{"formula": "C6H6N2O2S", "sg": "P21/c", "xc": "r²SCAN+rVV10", "energy separation between the two highest valence bands [eV]": 0.00}
{"formula": "NbTiBi3O9", "sg": "P21", "xc": "r²SCAN", "energy separation between the two highest valence bands [eV]": 0.23}
{"formula": "TmSm2Na3S6", "sg": "C2/m", "xc": "r²SCAN", "energy separation between the two highest valence bands [eV]": 0.00}
{"formula": "C11H7ClFN3O", "sg": "Cc", "xc": "r²SCAN+rVV10", "energy separation between the two highest valence bands [eV]": 0.00}
{"formula": "C8H17N3O4", "sg": "P21", "xc": "r²SCAN+rVV10", "energy separation between the two highest valence bands [eV]": 0.13}
{"formula": "Ag2RuO2F4", "sg": "C2/m", "xc": "r²SCAN+rVV10", "energy separation between the two highest valence bands [eV]": 0.35}
{"formula": "NaPbO5As", "sg": "C2/c", "xc": "r²SCAN", "energy separation between the two highest valence bands [eV]": 0.13}
{"formula": "Ca5Sb2As2", "sg": "Cmce", "xc": "r²SCAN+rVV10", "energy separation between the two highest valence bands [eV]": 0.28}
{"formula": "TaTiBa2S6", "sg": "R-3m", "xc": "r²SCAN", "energy separation between the two highest valence bands [eV]": 0.75}
{"formula": "C17H19ClN2S", "sg": "Pc", "xc": "r²SCAN+rVV10", "energy separation between the two highest valence bands [eV]": 0.00}
{"formula": "LiSnO5As", "sg": "C2/c", "xc": "r²SCAN", "energy separation between the two highest valence bands [eV]": 0.24}
{"formula": "C6H5N5", "sg": "Cc", "xc": "r²SCAN+rVV10", "energy separation between the two highest valence bands [eV]": 0.00}
{"formula": "Cs2TlSb2Cl9", "sg": "P-3m1", "xc": "r²SCAN+rVV10", "energy separation between the two highest valence bands [eV]": 1.82}
{"formula": "RbAgZnCl4", "sg": "P21/m", "xc": "r²SCAN+rVV10", "energy separation between the two highest valence bands [eV]": 0.21}
{"formula": "HgBr2", "sg": "Cmc21", "xc": "r²SCAN+rVV10", "energy separation between the two highest valence bands [eV]": 0.00}
{"formula": "KAc(SeO3)2", "sg": "R-3", "xc": "r²SCAN", "energy separation between the two highest valence bands [eV]": 0.72}